Simulation summary

[r2SCAN+rVV10] BaSr3Ir (P21): bulk modulus = 15 GPa
[DFT (r2SCAN)] LiCu4Sb (No. 216): bulk modulus = 105 GPa
[DFT (r2SCAN)] Sc2SiS (Cmcm): bulk modulus = 104 GPa
[r2SCAN+U] LaCrGeO5 (No. 55): bulk modulus = 181 GPa
[DFT (r2SCAN)] CaTi(PO4)2 (No. 164): bulk modulus = 98 GPa
[DFT (r2SCAN)] TiTaRu2 (No. 225): bulk modulus = 252 GPa
[DFT (r2SCAN)] Fe8N (No. 139): bulk modulus = 196 GPa
[DFT (r2SCAN)] Sr2CaMg3 (No. 123): bulk modulus = 22 GPa
[DFT (r2SCAN)] MgFeGe (No. 129): bulk modulus = 87 GPa
[DFT (r2SCAN)] As2S5 (Fdd2): bulk modulus = 7 GPa
[rev-vdW-DF2] Mg2Pb (Fm-3m): bulk modulus = 36 GPa; vs measured: bulk modulus = 38.6 GPa
[DFT (r2SCAN)] Mg2Ta2FeCoIr2 (No. 115): bulk modulus = 171 GPa
[DFT (r2SCAN)] CeRh2B2C (I4/mmm): bulk modulus = 206 GPa
[PET-OMAD-S (machine-learned potential)] BaSrZn2Sn2 (No. 164): bulk modulus = 38 GPa
[DFT (r2SCAN)] Rh7IrAl8 (R3m): bulk modulus = 197 GPa
[MEAM (force field)] Mn6Co7 (No. 166): bulk modulus = 169 GPa